Calculated properties

With r2SCAN with HSE06 band edges, we obtain for a native scandium interstitial (Sc_i) in Sc2S3 (Fddd, No. 70) (remark: further charges may be stable) a unpaired electrons (charge +3) of 0.00 and a unpaired electrons (charge +2) of 1.
Calculations on Sb3Te2S8 (C2/m) with r2SCAN+rVV10 yield a unscreened plasma energy of free electrons of 2.48 eV, a least unscreened plasma energy over polarisations of 0.48 eV, a lowest plasmon of 18.49 eV, a sunlight absorbed by an opaque piece of 58 %, a daylight through a 10 nm film of 35 % and a width of hyperbolic range of 0.49 eV.